DFT results

Calculations on V_O in coesite (SiO2) (8f (0.23, 0.35, 0.67), growth conditions giving the lowest defect formation energy) with r2SCAN with HSE06 band edges (remark: further charges may be stable) yield a formation energy with Fermi level at valence band top (charge +2) of -5.27 eV and a formation energy with Fermi level at valence band top (charge 0) of 1.29 eV. With r2SCAN+rVV10 with HSE06 band edges, we obtain for Mo_W in W2MoSe6 (P-6m2, no. 187) (growth conditions most conducive to defect formation) a formation energy with Fermi level at valence band top (charge 0) of -0.04 eV. With r2SCAN with HSE06 band edges, we obtain for H_i in Mg2InPN4 (Pmn21, no. 31) (growth conditions most conducive to defect formation) a formation energy with Fermi level at valence band top (charge +1) of -0.55 eV and a formation energy with Fermi level at valence band top (charge -1) of 4.87 eV. Calculations on F_Se in GeAsSe (Pnna, no. 52) (growth conditions most conducive to defect formation) with r2SCAN+rVV10 with HSE06 band edges yield a formation energy with Fermi level at valence band top (charge +1) of 0.23 eV, a formation energy with Fermi level at valence band top (charge 0) of 1.39 eV and a formation energy with Fermi level at valence band top (charge -1) of 2.58 eV. With r2SCAN with HSE06 band edges, we obtain for F on O's site in LuBi3O6 (R-3) (site 18f at 0.02 0.17 0.87, in the growth that favours it most) a formation energy with Fermi level at valence band top (charge +1) of -1.92 eV and a formation energy with Fermi level at valence band top (charge -1) of 3.71 eV. Calculations on Mg on Bi's site in Bi2O2(SO4) (C2/c) (in the growth that favours it most) with r2SCAN with HSE06 band edges yield a formation energy with Fermi level at valence band top (charge +3) of 1.60 eV, a formation energy with Fermi level at valence band top (charge +2) of 0.63 eV and a formation energy with Fermi level at valence band top (charge -1) of 2.64 eV. With r2SCAN+rVV10 with HSE06 band edges, we obtain for S vacancy in LaInGeS4 (P21) (site 2a at 0.41 0.52 0.64, in the growth that favours it most) (remark: further charges may be stable) a formation energy with Fermi level at valence band top (charge +1) of 0.78 eV and a formation energy with Fermi level at valence band top (charge 0) of 1.06 eV. With r2SCAN with HSE06 band edges, we obtain for Ca_Y in Y2(CO3)3 (I213, no. 199) (growth conditions most conducive to defect formation) (remark: further charges may be stable) a formation energy with Fermi level at valence band top (charge 0) of 1.35 eV and a formation energy with Fermi level at valence band top (charge -1) of 3.53 eV. Calculations on Cd_Sn in stannite Ag2CdSnS4 (growth conditions most conducive to defect formation) with r2SCAN+rVV10 with HSE06 band edges yield a formation energy with Fermi level at valence band top (charge +2) of 2.76 eV, a formation energy with Fermi level at valence band top (charge 0) of 1.99 eV, a formation energy with Fermi level at valence band top (charge -1) of 2.52 eV and a formation energy with Fermi level at valence band top (charge -2) of 3.09 eV. With r2SCAN+rVV10 with HSE06 band edges, we obtain for Cl_S in Ba3ThSe5S2 (Imm2, no. 44) (growth conditions most conducive to defect formation) a formation energy with Fermi level at valence band top (charge +1) of 0.17 eV, a formation energy with Fermi level at valence band top (charge 0) of 0.96 eV and a formation energy with Fermi level at valence band top (charge -1) of 1.83 eV. Calculations on Li_Cd in CdGeAsP (I212121, no. 24) (growth conditions most conducive to defect formation) with r2SCAN with HSE06 band edges yield a formation energy with Fermi level at valence band top (charge +1) of 1.39 eV, a formation energy with Fermi level at valence band top (charge 0) of 0.97 eV and a formation energy with Fermi level at valence band top (charge -1) of 0.99 eV. With r2SCAN+rVV10 with HSE06 band edges, we obtain for Si_N in C28H16Cu2FeN12 (P-1, no. 2) (chemical potentials from equilibrium with the compound's decomposition products, position 2i, (x, y, z) = (0.12, 0.09, 0.86)) a formation energy with Fermi level at valence band top (charge 0) of 5.34 eV and a formation energy with Fermi level at valence band top (charge -1) of 6.77 eV. Calculations on V_La in La6WO12 (R-3, no. 148) (growth conditions most conducive to defect formation) with r2SCAN with HSE06 band edges yield a formation energy with Fermi level at valence band top (charge +3) of 1.35 eV, a formation energy with Fermi level at valence band top (charge +2) of 2.12 eV, a formation energy with Fermi level at valence band top (charge +1) of 3.53 eV, a formation energy with Fermi level at valence band top (charge -2) of 7.41 eV and a formation energy with Fermi level at valence band top (charge -3) of 9.45 eV. With r2SCAN with HSE06 band edges, we obtain for N vacancy in BeCN2 (I-42d) (in equilibrium with the phases into which the crystal would decompose) (remark: further charges may be stable) a formation energy with Fermi level at valence band top (charge +1) of -0.23 eV and a formation energy with Fermi level at valence band top (charge 0) of 3.83 eV. Calculations on interstitial H in Na2HgO2 (I4/mmm) (in the growth that favours it most) with r2SCAN with HSE06 band edges (remark: further charges may be stable) yield a formation energy with Fermi level at valence band top (charge +1) of -0.75 eV and a formation energy with Fermi level at valence band top (charge -1) of 4.06 eV. With r2SCAN with HSE06 band edges, we obtain for O on N's site in Y2(CN2)3 (C2/m) (site 4i at 0.01 0 0.24, in equilibrium with the phases into which the crystal would decompose) a formation energy with Fermi level at valence band top (charge +1) of 0.27 eV, a formation energy with Fermi level at valence band top (charge 0) of 3.37 eV and a formation energy with Fermi level at valence band top (charge -1) of 6.09 eV. Calculations on As_S in Pd3P2S8 (P-3m1, no. 164) (6i site at (0.18, 0.82, 0.19), under the growth conditions most favorable for the defect) with r2SCAN+rVV10 with HSE06 band edges yield a formation energy with Fermi level at valence band top (charge +1) of 0.91 eV and a formation energy with Fermi level at valence band top (charge -1) of 2.67 eV. Calculations on Cl_Se in pyrite-type MgSe2 (growth conditions most conducive to defect formation) with r2SCAN with HSE06 band edges (remark: further charges may be stable) yield a formation energy with Fermi level at valence band top (charge 0) of 1.14 eV and a formation energy with Fermi level at valence band top (charge -1) of 2.52 eV. Calculations on F_O in AgMgAsO4 (I-4, no. 82) (at the chemical potentials of the host's decomposition phases) with r2SCAN with HSE06 band edges yield a formation energy with Fermi level at valence band top (charge +1) of -0.05 eV and a formation energy with Fermi level at valence band top (charge -1) of 4.28 eV. With r2SCAN with HSE06 band edges, we obtain for N_Ga in ordered Ga0.5Al0.5N (P3m1, no. 156) (growth conditions most conducive to defect formation) a formation energy with Fermi level at valence band top (charge +2) of 5.96 eV, a formation energy with Fermi level at valence band top (charge +1) of 6.68 eV, a formation energy with Fermi level at valence band top (charge 0) of 8.78 eV, a formation energy with Fermi level at valence band top (charge -1) of 11.55 eV and a formation energy with Fermi level at valence band top (charge -2) of 15.57 eV. Calculations on Tb_Sr in Sr9Cu2Zn4O14 (C2/m, no. 12) (4i site at (0.19, 0, 0.73), under the growth conditions most favorable for the defect) with r2SCAN with HSE06 band edges yield a formation energy with Fermi level at valence band top (charge +1) of -1.29 eV and a formation energy with Fermi level at valence band top (charge -1) of 5.21 eV. Calculations on Al vacancy in Zn3GaAlSe6 (R3) (in the growth that favours it most) with r2SCAN with HSE06 band edges yield a formation energy with Fermi level at valence band top (charge +1) of 1.78 eV, a formation energy with Fermi level at valence band top (charge -2) of 4.14 eV and a formation energy with Fermi level at valence band top (charge -3) of 5.87 eV. Calculations on S on Br's site in WOBr4 (I4) (in equilibrium with the phases into which the crystal would decompose) with r2SCAN+rVV10 with HSE06 band edges (remark: further charges may be stable) yield a formation energy with Fermi level at valence band top (charge -1) of 2.92 eV. Calculations on V_Sr in ordered SrSe0.2S0.8 (C2/m, no. 12) (2a site (0, 0, 0), most favorable growth conditions for the defect) with r2SCAN+rVV10 with HSE06 band edges yield a formation energy with Fermi level at valence band top (charge -2) of 4.66 eV. With r2SCAN with HSE06 band edges, we obtain for O_i in Ba2HfO4 (I4/mmm, no. 139) (growth conditions most conducive to defect formation) a formation energy with Fermi level at valence band top (charge 0) of 1.57 eV, a formation energy with Fermi level at valence band top (charge -1) of 4.38 eV and a formation energy with Fermi level at valence band top (charge -2) of 6.52 eV. With r2SCAN with HSE06 band edges, we obtain for V_Ge in Pb3GeO5 (P21, no. 4) (growth conditions most conducive to defect formation) a formation energy with Fermi level at valence band top (charge -4) of 9.89 eV. With r2SCAN+rVV10 with HSE06 band edges, we obtain for H_i in CdIn4P4Se (R3m, no. 160) (growth conditions most conducive to defect formation) (remark: further charges may be stable) a formation energy with Fermi level at valence band top (charge +1) of 0.64 eV and a formation energy with Fermi level at valence band top (charge -1) of 2.98 eV. Calculations on As on Zn's site in chalcopyrite ZnSiAs2 (I-42d) (in the growth that favours it most) with r2SCAN with HSE06 band edges yield a formation energy with Fermi level at valence band top (charge +3) of 1.16 eV, a formation energy with Fermi level at valence band top (charge +2) of 0.90 eV, a formation energy with Fermi level at valence band top (charge +1) of 1.08 eV, a formation energy with Fermi level at valence band top (charge 0) of 2.20 eV, a formation energy with Fermi level at valence band top (charge -1) of 3.49 eV and a formation energy with Fermi level at valence band top (charge -2) of 5.27 eV. Calculations on Ba_Rb in Rb2Cu2TiS4 (P42/mcm, no. 132) (growth conditions most conducive to defect formation) with r2SCAN with HSE06 band edges (remark: further charges may be stable) yield a formation energy with Fermi level at valence band top (charge +1) of -0.72 eV and a formation energy with Fermi level at valence band top (charge 0) of 1.30 eV. Calculations on Si_Ge in 4H-Ge (P63/mmc, no. 194) (Wyckoff position 4e (0, 0, 0.09), at the chemical potential limit most favorable to the defect) with r2SCAN with HSE06 band edges yield a formation energy with Fermi level at valence band top (charge 0) of 0.04 eV. With r2SCAN with HSE06 band edges, we obtain for O vacancy in In3PO4 (P63) (site 2b at 1/3 2/3 0.19, in the growth that favours it most) (remark: further charges may be stable) a formation energy with Fermi level at valence band top (charge 0) of 1.30 eV. With r2SCAN with HSE06 band edges, we obtain for V_Li in LiAsF6 (R-3, no. 148) (growth conditions most conducive to defect formation) (remark: further charges may be stable) a formation energy with Fermi level at valence band top (charge +1) of 1.16 eV, a formation energy with Fermi level at valence band top (charge 0) of 0.93 eV and a formation energy with Fermi level at valence band top (charge -1) of 3.86 eV.